AlGa$_{2}$IrSc$_{3}$Ge$_{2}$ in Amm2, orthorhombic by MS-PBEl => unit-cell volume (18 atoms) 315.1 Å³
SiC$_{2}$N$_{6}$H$_{12}$F$_{6}$ in C2/m, monoclinic by r²SCAN+D4 => unit-cell volume (Z = 2) 488.2 Å³
BiAgO$_{2}$ in P6$_{3}$/mmc, hexagonal by PET-OMat-S+D3(BJ) (machine-learned potential) => unit-cell volume 147.3 Å³, number of atoms in the cell 8
SnIrHfLi in F$\bar{4}$3m, cubic by HSE06 => unit-cell volume 262.0 Å³, number of formula units Z 4